First-principles data

- Li$_5$SbO$_4$ (P2$_1$/m): r2SCAN conventional cell volume 222.6 Å³, number of formula units Z 2
- omeiite (OsAs$_2$) (Pnnm): r2SCAN conventional cell volume (6 atoms) 101.9 Å³, volume per atom 16.99 Å³
- KNaMnF$_4$ (I4mm): PBEsol conventional cell volume (14 atoms) 213.4 Å³
- TiNi4Al5 (P4/mmm): PET-OMat-S (machine-learned potential) conventional cell volume (10 atoms) 128.3 Å³
- V$_2$CN (P4/mmm): PBE+D2 conventional cell volume (Z = 1) 35.03 Å³
- Rb2Na3VO4 (Ibam): PBE+U conventional cell volume 768.0 Å³, number of atoms in the cell 40
- antiperovskite AuCa$_3$N: r2SCAN conventional cell volume (5 atoms) 111.0 Å³, volume per atom 22.20 Å³
- NaAlS$_2$ (P3m1): r2SCAN+rVV10 conventional cell volume (Z = 1) 84.76 Å³
- cubic BaSi$_2$: HSE06 conventional cell volume 303.0 Å³, number of formula units Z 4, volume per atom 25.25 Å³
- BaMgAg$_5$P$_2$ (P4/mmm): PBEsol conventional cell volume (9 atoms) 173.6 Å³
- HfPd$_2$Au (Fmmm): PET-OMAD-S (machine-learned potential) conventional cell volume (Z = 4) 258.7 Å³
- La$_4$Sc$_4$Ge$_4$CN (Cmmm): PET-OMAD-S (machine-learned potential) conventional cell volume (28 atoms) 616.1 Å³, volume per atom 22.00 Å³